Ba4AcIr3O12 in C2/m, no. 12 by r2SCAN meta-GGA => unit cell volume (Z = 2) 629.2 Å³, volume per atom 15.73 Å³
Y3C2 in P-3m1, no. 164 by r²SCAN+rVV10 => cell volume V (Z = 1) 105.0 Å³, volume per atom 21.00 Å³